Simulation summary

With r²SCAN+rVV10, we obtain for BrCl<sub>3</sub>H<sub>2</sub>Sc<sub>2</sub> (space group P3m1) an electron effective mass in the ab plane of 4.0 m_e and a c-axis electron effective mass of 9.0 m_e.
With HSE06, we obtain for V<sub>Ca</sub><sup>0</sup> in CaMgSn<sub>6</sub> (space group P4/mmm) (cell size N<sub>atoms</sub> = 32) an average DOS within approximately ±0.4 eV of the Fermi level of 0.400 states/eV per atom.
With r²SCAN with HSE06 band edges, we obtain for V<sub>O</sub> in HfO<sub>4</sub>Ti (space group I-4m2) (Wyckoff position 4e (0, 0, 0.21), at the chemical potential limit most favorable to the defect) (remark: further charges may be stable; By its imaginary polar vibration the perfect crystal would distort at 0 K, and these numbers are for the undistorted form) an E<sub>form</sub> at the VBM (q = +2) of -5.66 eV and an E<sub>form</sub> at the VBM (q = +1) of -2.17 eV.
Calculations on InRh<sub>2</sub>Sc<sub>3</sub> (space group P4/mmm) with r²SCAN yield a ρλ along the worst axis of 21.8 ×10⁻¹⁶ Ω m².
Calculations on amorphous boron barium silicon oxide (Ba/(B+Ba+Si) = 0.17, Si/(B+Ba+Si) = 0.17) with r²SCAN (remark: a learned potential made the glass) yield a dielectric constant κ (static) of 6.568.
With r²SCAN, we obtain for a random solid solution of (Nb<sub>0.9375</sub>Bi<sub>0.0625</sub>)<sub>2</sub>O<sub>5</sub> (space group C2/c) an enthalpy of formation of -2.75 eV atom⁻¹.
With PBEsol, we obtain for As<sub>3</sub>GaIn<sub>4</sub>Sb<sub>2</sub> (space group R3m) (remark: without LO-TO splitting) a highest optical phonon frequency at Γ of 241 1/cm.
Calculations on F<sub>2</sub>FeO<sub>2</sub>Sr<sub>2</sub> (space group I4/mmm) with WC yield a calculated band-gap energy of 0.00 eV.
With r²SCAN+rVV10, we obtain for Nb2SeS3 (space group R-3m) a volume of 20.7 Å³/atom.
Calculations on La3TiN4 (space group Pmn21) with r²SCAN yield a ρλ along the worst axis of 120 ×10⁻¹⁶ Ω m² and a transport spin polarisation of -23 %.
Calculations on As<sub>2</sub>ScTi<sub>2</sub>Zr (space group I4mm) with r²SCAN yield a second-order elastic constant C<sub>11</sub> of 195 GPa, a second-order elastic constant C<sub>12</sub> of 107 GPa, a second-order elastic constant C<sub>13</sub> of 70.6 GPa, a second-order elastic constant C<sub>33</sub> of 262 GPa, a second-order elastic constant C<sub>44</sub> of 80.5 GPa and a second-order elastic constant C<sub>66</sub> of 123 GPa.
Calculations on CoN<sub>3</sub>Sr<sub>4</sub> (space group P4<sub>2</sub>/mmc) with r²SCAN yield a volume of 21.8 Å³/atom.